GGA-PBEsol run on La4As3 (space group I-43d) finished: volume of the conventional unit cell = 749.7 Å³, number of atoms in the cell = 28, volume per atom = 26.78 Å³
r²SCAN run on BaSrCaMoO6 (space group F-43m, #216) finished: volume of the conventional unit cell (40 atoms) = 576.4 Å³
r²SCAN run on In2GaN3 (space group Pna2_1, #33) finished: volume of the conventional unit cell (24 atoms) = 337.0 Å³
GGA-PBE run on MnFeNi2P2 (space group Pmn2_1, #31) finished: volume of the conventional unit cell = 133.5 Å³, number of formula units Z = 2, volume per atom = 11.12 Å³
r²SCAN run on Zr2SnN (space group P6_3/mmc, #194) finished: volume of the conventional unit cell = 138.4 Å³, number of atoms in the cell = 8
r²SCAN run on Ca2RuAgN (space group P4/mmm, #123) finished: volume of the conventional unit cell = 95.80 Å³, number of formula units Z = 1
OFR2 run on TiIr2 (space group Cmmm) finished: volume of the conventional unit cell = 172.8 Å³, number of atoms in the cell = 12
r²SCAN run on Mn2ScNbO6 (space group R3, #146) finished: volume of the conventional unit cell (hexagonal axes, Z = 3) = 345.3 Å³
PET-OMAD-S (machine-learned potential) run on CsRbAuCl (space group R3m, #160) finished: volume of the conventional unit cell (hexagonal axes, Z = 3) = 481.9 Å³, volume per atom = 40.16 Å³
r²SCAN run on Ni4PtCu15 (space group P4/mmm, #123) finished: volume of the conventional unit cell = 228.4 Å³, number of atoms in the cell = 20
SevenNet-0 (machine-learned potential) run on YCu4As2 (space group P4_2/mnm, #136) finished: volume of the conventional unit cell = 217.1 Å³, number of formula units Z = 2
OFR2 run on C2V3Mo (space group P-3m1, #164) finished: volume of the conventional unit cell = 133.6 Å³, number of formula units Z = 2
r²SCAN run on Cr3C2 (space group Pnma) finished: volume of the conventional unit cell = 178.2 Å³, number of formula units Z = 4
r²SCAN run on ZnFeSi2N4 (space group P21) finished: volume of the conventional unit cell (Z = 2) = 165.4 Å³, volume per atom = 10.34 Å³
r²SCAN run on Y4Ni3Ge (space group Pmm2, #25) finished: volume of the conventional unit cell (Z = 1) = 167.4 Å³
r²SCAN run on TiNbB4 (space group Pmmm, #47) finished: volume of the conventional unit cell (6 atoms) = 53.28 Å³